DFT results

| compound | space group | functional | remark | r2SCAN E_act for surface dissociation of H2S (gas-phase initial state) [eV] |
|---|---|---|---|---|
| Co2 Ni1 Sn3 (001) | #65 | r²SCAN | on the Co2NiSn side of (001), with the saddle 0.34 eV below the gas | 0.00 |